DFT results

| crystal | space group | method | width of hyperbolic range [eV] | mean interband ε2 from 800 to 2500 nm |
|---|---|---|---|---|
| ScAgBi₂ | P4/mmm | r²SCAN | 0.00 | 27 |
| Co₂PdPt | Cmmm | r²SCAN | 0.00 | 39 |
| LaPd₂Al₂ | P4/nmm | r²SCAN | 0.00 | 40 |
| Mg₇Ga₂ | P-31m | r²SCAN | 0.00 | 76 |
| Li₂Pt | P6/mmm | r²SCAN | 0.43 | 7.2 |
| Sr₄CaMg₂ | R-3m | r²SCAN | 0.00 | 27 |
| YPtZn₂Ga | Imm2 | r²SCAN | 0.00 | 37 |
| La₄ScMg₃ | P4/mmm | r²SCAN | 0.00 | 38 |
| SrAg₂Si₂ | P4/nmm | r²SCAN | 0.00 | 26 |
| Ta2VMo | P4/mmm | r²SCAN | 0.00 | 53 |
| Zr3Ni | Pnma | r²SCAN | 0.00 | 53 |
| Li3CdGa | P21/m | r²SCAN | 0.00 | 22 |